DFT results

When MoB2O4 in #122 is calculated with r²SCAN+U, the volume of the unit cell is 845.9 Å³ and the number of atoms in the cell is 84.
We ran PET-MAD-S 1.6+D3(BJ) (machine-learned potential) on antifluorite K2O in Fm-3m and found that its volume of the unit cell (12 atoms) is 251.0 Å³ and its volume per atom is 20.92 Å³.
We ran DFT (r2SCAN) on Rh3Sn4 in #12 and found that its volume of the unit cell is 279.6 Å³ and its number of formula units Z is 2.
When Ca3GeO in #74 is calculated with vdW-DF-cx, the volume of the unit cell (20 atoms) is 414.6 Å³.
When KRbS in #131 is calculated with PET-OMAD-S (machine-learned potential), the volume of the unit cell is 212.6 Å³, the number of formula units Z is 2 and the volume per atom is 35.44 Å³.
When Cr2GeN in #63 is calculated with DFT (r2SCAN), the volume of the unit cell is 187.7 Å³, the number of atoms in the cell is 16 and the volume per atom is 11.73 Å³.
We ran r²SCAN+rVV10 on NiSb2 in Pnnm and found that its volume of the unit cell is 125.2 Å³ and its number of formula units Z is 2.
We ran DFT (PBEsol) on Mg2LaAs2 in #164 and found that its volume of the unit cell is 117.8 Å³, its number of formula units Z is 1 and its volume per atom is 23.56 Å³.
When Cr2Mn3Ni9P7 in #174 is calculated with DFT (r2SCAN), the volume of the unit cell (21 atoms) is 241.9 Å³.
We ran PET-OMAD-S (machine-learned potential) on CsCNS in #62 and found that its volume of the unit cell is 411.1 Å³, its number of atoms in the cell is 16 and its volume per atom is 25.69 Å³.
When Mg2AgGa in P4/mmm is calculated with DFT (r2SCAN), the volume of the unit cell (4 atoms) is 72.96 Å³.
We ran HISS on RhInO4 in P21/c and found that its volume of the unit cell (12 atoms) is 135.0 Å³.